Task: estimate the PET-OMat-S (machine-learned potential) result for hexagonal Hf3N [P6_322, no. 182].
Answer: conventional cell volume (8 atoms) 139.6 Å³ and volume per atom 17.45 Å³

Q: What does GFN1-xTB (tight binding) give for trigonal GaAl5As5Sb [P3m1, no. 156]?
A: The unit-cell volume is 272.8 Å³ and the number of formula units Z is 1.

Q: What does r²SCAN give for orthorhombic CsRuSe2 [Fddd, no. 70]?
A: The unit cell volume is 2081 Å³ and the number of formula units Z is 16.

Task: estimate the r²SCAN result for orthorhombic PbCd2SnS4 [Pmmm, no. 47].
Answer: unit cell volume (8 atoms) 183.1 Å³ and volume per atom 22.88 Å³

Task: estimate the r²SCAN result for tetragonal Pa2Ir2In [P4/mbm, no. 127].
Answer: unit cell volume 213.6 Å³ and number of formula units Z 2

Q: What does r2SCAN+rVV10 give for Sc3AlB5 [P-62m]?
A: The cell volume is 102.9 Å³, the number of formula units Z is 1 and the volume per atom is 11.43 Å³.

Task: estimate the SG4 result for orthorhombic Sc2LiAgHf2Se8 [Imm2, no. 44].
Answer: cell volume V 668.1 Å³, number of formula units Z 2 and volume per atom 23.86 Å³

Task: estimate the LDA result for tetragonal Cd3Sn2CuO6 [P4mm, no. 99].
Answer: unit cell volume (12 atoms) 174.4 Å³

Q: What does PET-OMATPES (a learned potential that was trained on r2SCAN), at its own relaxed structure and not DFT's give for YFe3 [R-3m]?
A: The unit cell volume (hexagonal axes, Z = 9) is 565.6 Å³.

Q: What does r²SCAN give for tetragonal Hf3TaV2 [P4mm, no. 99]?
A: The conventional cell volume is 111.4 Å³ and the number of atoms in the cell is 6.

Q: What does PET-OMat-S (machine-learned potential) give for Rh4LiGaGe2 [P4/mmm]?
A: The unit cell volume is 109.0 Å³ and the number of formula units Z is 1.

Task: estimate the GGA-PBEsol result for V4ZnC2Sb [P-6m2].
Answer: unit cell volume 99.43 Å³ and number of atoms in the cell 8

Q: What does r2SCAN+D3(BJ) give for rhombohedral TiP2S6 [R3, no. 146]?
A: The volume of the unit cell (hexagonal axes, 27 atoms) is 592.1 Å³.

Q: What does r²SCAN give for trigonal Ca2Ta3N6 [P-31m, no. 162]?
A: The unit cell volume (11 atoms) is 146.0 Å³ and the volume per atom is 13.27 Å³.

Task: estimate the GGA-PBEsol result for L21 TiNi2Sn.
Answer: volume of the unit cell (Z = 4) 220.2 Å³ and volume per atom 13.76 Å³

Task: estimate the GGA-PBEsol result for Sc2ZnGeO6 [R3].
Answer: conventional cell volume (hexagonal axes, 30 atoms) 322.0 Å³

Task: estimate the HSE06+D3 result for HfP2O6F2 [P-3m1].
Answer: unit cell volume (11 atoms) 152.8 Å³

Q: What does r2SCAN+rVV10 give for rhombohedral Li4YMgP3 [R3m, no. 160]?
A: The unit-cell volume (hexagonal axes, Z = 3) is 451.2 Å³.

Task: estimate the GGA-PBEsol result for cubic Al3BN4 [P-43m, no. 215].
Answer: cell volume (Z = 1) 73.86 Å³ and volume per atom 9.233 Å³

Task: estimate the PET-OMAD-S (machine-learned potential) result for orthorhombic AlB2As3 [Imm2, no. 44].
Answer: unit cell volume 196.1 Å³ and number of formula units Z 2

Task: estimate the r²SCAN result for cubic Ta3SiGe4 [P-43m, no. 215].
Answer: unit cell volume (8 atoms) 193.0 Å³ and volume per atom 24.13 Å³

Q: What does GFN1-xTB (tight binding) give for trigonal W2SSe3 [P3m1, no. 156]?
A: The conventional cell volume is 219.7 Å³ and the number of formula units Z is 2.

Q: What does r²SCAN give for trigonal ZrMn2O6 [P-31m, no. 162] (remark: not the ground state)?
A: The cell volume (9 atoms) is 93.14 Å³ and the volume per atom is 10.35 Å³.

Q: What does MACE-MPA-0 (machine-learned potential) give for tetragonal LaPdGa6 [P4/mmm, no. 123]?
A: The unit cell volume (8 atoms) is 158.0 Å³.

Q: What does r2SCAN+rVV10 give for orthorhombic CsCdSbTe3 [Cmcm, no. 63]?
A: The unit cell volume (Z = 4) is 879.4 Å³.

Q: What does HSE06 give for α-Sr2VO4 [I4/mmm]?
A: The volume of the unit cell is 185.4 Å³ and the number of formula units Z is 2.

Task: estimate the r²SCAN result for orthorhombic La3Ga3Si2 [Cmcm, no. 63].
Answer: cell volume 774.1 Å³ and number of formula units Z 4

Task: estimate the r2SCAN+rVV10 result for orthorhombic K2Se2S [Cmc2_1, no. 36].
Answer: cell volume (20 atoms) 582.2 Å³

Task: estimate the GGA-PBEsol result for trigonal AgLi2LaBi2 [P-3m1, no. 164].
Answer: volume of the unit cell 139.4 Å³ and number of atoms in the cell 6

Q: What does GGA-PBE give for HfTiNbVN4 [P2/m]?
A: The unit cell volume is 83.75 Å³, the number of atoms in the cell is 8 and the volume per atom is 10.47 Å³.

Task: estimate the r2SCAN+rVV10 result for tetragonal AgGaSnS4 [I-4, no. 82].
Answer: cell volume V (14 atoms) 330.7 Å³ and volume per atom 23.62 Å³

Task: estimate the HSE06 result for monoclinic Ir2Rh3Pt2 [C2/m, no. 12].
Answer: cell volume 197.0 Å³ and number of atoms in the cell 14